Calculated properties

Formula & Space group & Theory & Result \\
\hline
trigonal Sb$_4$SiTe$_7$ & No. 164 & r2SCAN+rVV10 & DOS at E$_F$ with SOC 0.006 per eV per atom \\
orthorhombic TaRu$_5$ & No. 65 & DFT (r2SCAN) & DOS at E$_F$ with SOC 0.92 per eV per atom; cohesive energy with SOC 6.44 eV per atom \\
monoclinic Mo$_2$SbSe$_2$ & No. 11 & DFT (r2SCAN) & DOS at E$_F$ with SOC 0.42 per eV per atom \\
orthorhombic CuMgSnS$_4$ & No. 74 & DFT (r2SCAN) & DOS at E$_F$ with SOC 0.62 per eV per atom \\
monoclinic CrTa$_6$C$_3$S$_6$ & No. 12 & DFT (r2SCAN) & DOS at E$_F$ with SOC 0.25 per eV per atom; cohesive energy with SOC 6.60 eV per atom \\
tetragonal Pt$_3$AuZn$_8$ & No. 139 & DFT (r2SCAN) & DOS at E$_F$ with SOC 0.27 per eV per atom \\
tetragonal Nb$_3$Rh$_2$Au & No. 123 & DFT (r2SCAN) & DOS at E$_F$ with SOC 0.86 per eV per atom \\
monoclinic Y$_6$Rh$_2$AsTe$_3$ & No. 12 & r2SCAN+rVV10 & DOS at E$_F$ with SOC 0.56 per eV per atom \\
orthorhombic RhCu$_6$Au$_2$ & No. 38 & DFT (r2SCAN) & DOS at E$_F$ with SOC 0.35 per eV per atom \\
cubic PuRhH$_3$ & No. 221 & DFT (r2SCAN) & DOS at E$_F$ with SOC 0.63 per eV per atom \\
Sr2Mg4AlSn3 & P-4m2 & DFT (r2SCAN) & DOS at E$_F$ with SOC 0.27 per eV per atom \\
tetragonal HfPdIn$_5$ & No. 123 & DFT (r2SCAN) & DOS at E$_F$ with SOC 0.34 per eV per atom \\
cubic TiTaFeRu & No. 216 & DFT (r2SCAN) & DOS at E$_F$ with SOC 0.44 per eV per atom; cohesive energy with SOC 6.11 eV per atom \\
tetragonal Ba$_2$IrGa$_7$ & No. 115 & DFT (r2SCAN) & DOS at E$_F$ with SOC 0.38 per eV per atom \\
1T-PtSe$_2$ & No. 164 & r2SCAN+rVV10 & DOS at E$_F$ with SOC 0.09 per eV per atom \\
hexagonal ordered YAuGe$_{0.5}$Si$_{0.5}$ & No. 187 & DFT (r2SCAN) & DOS at E$_F$ with SOC 0.38 per eV per atom \\